{"compound": "triclinic C₁₁H₁₁ClN₅O₇Re", "space_group": "#2", "method": "r²SCAN+rVV10", "mean Bader charge (Re) [e]": 1.60, "mean Bader charge (C) [e]": 0.50, "mean Bader charge (O) [e]": -1.12, "mean Bader charge (N) [e]": -0.96, "mean Bader charge (H) [e]": 0.20, "mean Bader charge (Cl) [e]": 3.30}
{"compound": "Sr2Pt4InGa3", "space_group": "P-4m2", "method": "r2SCAN meta-GGA", "mean Bader charge (Sr) [e]": 1.45, "mean Bader charge (Pt) [e]": -1.22, "mean Bader charge (In) [e]": 0.54, "mean Bader charge (Ga) [e]": 0.48}
{"compound": "Zr2V2Ru", "space_group": "I4/mmm", "method": "r2SCAN meta-GGA", "mean Bader charge (Zr) [e]": 1.18, "mean Bader charge (V) [e]": -0.28, "mean Bader charge (Ru) [e]": -1.78}
{"compound": "tetragonal Cu₅Au", "space_group": "#123", "method": "r2SCAN meta-GGA", "mean Bader charge (Cu) [e]": 0.06, "mean Bader charge (Au) [e]": -0.32}
{"compound": "SrIr12B6", "space_group": "R-3m", "method": "r2SCAN meta-GGA", "mean Bader charge (Sr) [e]": 1.49, "mean Bader charge (Ir) [e]": -0.22, "mean Bader charge (B) [e]": 0.19}
{"compound": "triclinic LiGdP₂S₆", "space_group": "#2", "method": "r2SCAN meta-GGA", "mean Bader charge (Li) [e]": 0.91, "mean Bader charge (Gd) [e]": 1.97, "mean Bader charge (P) [e]": 1.37, "mean Bader charge (S) [e]": -0.94}
{"compound": "monoclinic Sc₂ZrAg₆", "space_group": "#12", "method": "r2SCAN meta-GGA", "mean Bader charge (Sc) [e]": 1.57, "mean Bader charge (Zr) [e]": 1.51, "mean Bader charge (Ag) [e]": -0.78}
{"compound": "cubic Cs₃Pb₄Cl₁₂", "space_group": "#204", "method": "r²SCAN+rVV10", "mean Bader charge (Cs) [e]": 0.89, "mean Bader charge (Pb) [e]": 1.38, "mean Bader charge (Cl) [e]": -0.68}